compound & symmetry & theory & mean nearest-neighbour (NN) distance of antimony for a coordination number of 7 [angstrom] & mean nearest-neighbour (NN) distance of bismuth for a coordination number of 7 [angstrom] \\
\hline
Mg$_6$BiSb$_3$ & Cm & DFT (PBEsol) & 2.958 & 2.997 \\